Computed values

Formula & Symmetry & Functional & Isochoric specific heat at 298 K [J/(g K)] \\
\hline
AgCd2AlS4 & I-42m & r2SCAN meta-GGA & 0.369 \\
YBiO$_3$ & R$\bar{3}$ & r2SCAN meta-GGA & 0.305 \\
Ba$_4$OF$_6$ & P4$_2$/nmc & r2SCAN meta-GGA & 0.375 \\
Mg$_2$ZrO$_4$ & C2/m & r2SCAN meta-GGA & 0.636 \\